Simulation summary

## tetragonal CoSn2 in I4/mcm, uniaxial strain ∥ [001]: -2.25%
PBEsol+DMFT results
electronic specific-heat coefficient γ: 4.545 mJ/(mol K²)

## hexagonal Sc2TiO in P6_3/mmc, -1% biaxial strain parallel to (0001)
PBEsol+DMFT results
electronic specific-heat coefficient γ: 9.576 mJ/(mol K²)

## tetragonal YVGe in P4/nmm
PBEsol+DMFT results
electronic specific-heat coefficient γ: 15.708 mJ/(mol K²)

## LaNiCuSi2, (100) surface slab, film thickness ~8 Å, plane indexed on the ordered lattice, Zn replacing the outermost Cu atoms
PBEsol+DMFT results
electronic specific-heat coefficient γ: 6.410 mJ/(mol K²)